crystal	symmetry	functional	remark	result
ThTe3	P21/m	r2SCAN + SOC	The undoped crystal's own electrons and holes change the coefficient by 10 μV/K or more up to 10¹⁹ per cm³ at 600 K and up to 10²⁰ at 900 K, and the second set's often at heavier doping and lower temperature too. Those values, of which some even have their sign reversed, hang on the gap, and on giving electrons and holes the same relaxation time. r2SCAN usually makes a gap too narrow	undoped thermopower S at 300 K with relaxation time inversely proportional to the DOS -261 μV K⁻¹; undoped thermopower S at 600 K with relaxation time inversely proportional to the DOS -350 μV K⁻¹; undoped thermopower S at 900 K with relaxation time inversely proportional to the DOS -336 μV K⁻¹
SrCaZnSbAs	Cmc21	HSE06 + SOC	-	undoped thermopower S at 600 K with relaxation time inversely proportional to the DOS 161 μV K⁻¹; undoped thermopower S at 900 K with relaxation time inversely proportional to the DOS 33 μV K⁻¹
Cu2InAlS4	I-42m	HSE06 + SOC	-	undoped thermopower S at 900 K with relaxation time inversely proportional to the DOS -968 μV K⁻¹
CdGaAsS	R3m	HSE06 + SOC	-	undoped thermopower S at 900 K with relaxation time inversely proportional to the DOS -731 μV K⁻¹
Ag2SnTeS2	Cmc21	r2SCAN + SOC	The undoped crystal's own electrons and holes change the coefficient by 10 μV/K or more up to 10¹⁸ per cm³ at 600 K and up to 10¹⁹ at 900 K, and the second set's often at heavier doping and lower temperature too. Those values, of which some even have their sign reversed, hang on the gap, and on giving electrons and holes the same relaxation time. r2SCAN usually makes a gap too narrow. HSE06 gives these bands a gap of 1.06 eV	undoped thermopower S at 300 K with relaxation time inversely proportional to the DOS -870 μV K⁻¹; undoped thermopower S at 600 K with relaxation time inversely proportional to the DOS -416 μV K⁻¹; undoped thermopower S at 900 K with relaxation time inversely proportional to the DOS -263 μV K⁻¹
Ag2InGaTe4	I-42m	HSE06 + SOC	-	undoped thermopower S at 300 K with relaxation time inversely proportional to the DOS -716 μV K⁻¹; undoped thermopower S at 600 K with relaxation time inversely proportional to the DOS -377 μV K⁻¹; undoped thermopower S at 900 K with relaxation time inversely proportional to the DOS -255 μV K⁻¹
Ba3Cd2Sb4	C2/m	r2SCAN + SOC	The undoped crystal's own electrons and holes change the coefficient by 10 μV/K or more up to 10²⁰ per cm³ at 300 K, up to 10²⁰ at 600 K and up to 10²¹ at 900 K, and the second set's often at heavier doping and lower temperature too. Those values, of which some even have their sign reversed, hang on the overlap, and on giving electrons and holes the same relaxation time. r2SCAN can close a real gap. HSE06 gives these bands no gap	undoped thermopower S at 300 K with relaxation time inversely proportional to the DOS -23 μV K⁻¹; undoped thermopower S at 600 K with relaxation time inversely proportional to the DOS -44 μV K⁻¹; undoped thermopower S at 900 K with relaxation time inversely proportional to the DOS -64 μV K⁻¹
Sc2OSe2	C2/m	r2SCAN + SOC	-	undoped thermopower S at 900 K with relaxation time inversely proportional to the DOS 250 μV K⁻¹
AgMgInSe3	Cm	r2SCAN + SOC	The undoped crystal's own electrons and holes change the coefficient by 10 μV/K or more up to 10¹⁸ per cm³ at 600 K and up to 10¹⁹ at 900 K, and the second set's often at heavier doping and lower temperature too. Those values hang on the gap, and on giving electrons and holes the same relaxation time. r2SCAN usually makes a gap too narrow. HSE06 gives these bands a gap of 1.21 eV	undoped thermopower S at 600 K with relaxation time inversely proportional to the DOS -552 μV K⁻¹; undoped thermopower S at 900 K with relaxation time inversely proportional to the DOS -362 μV K⁻¹
MgHgSe2	R3m	r2SCAN + SOC	The undoped crystal's own electrons and holes change the coefficient by 10 μV/K or more up to 10¹⁸ per cm³ at 600 K and up to 10¹⁹ at 900 K, and the second set's often at heavier doping and lower temperature too. Those values, of which some even have their sign reversed, hang on the gap, and on giving electrons and holes the same relaxation time. r2SCAN usually makes a gap too narrow. HSE06 gives these bands a gap of 1.00 eV	undoped thermopower S at 300 K with relaxation time inversely proportional to the DOS -974 μV K⁻¹; undoped thermopower S at 600 K with relaxation time inversely proportional to the DOS -476 μV K⁻¹; undoped thermopower S at 900 K with relaxation time inversely proportional to the DOS -307 μV K⁻¹
GeP7	P21/c	HSE06 + SOC	-	undoped thermopower S at 600 K with relaxation time inversely proportional to the DOS 712 μV K⁻¹; undoped thermopower S at 900 K with relaxation time inversely proportional to the DOS 511 μV K⁻¹
PtAlTaO6	P42nm	r2SCAN + SOC	-	undoped thermopower S at 900 K with relaxation time inversely proportional to the DOS -829 μV K⁻¹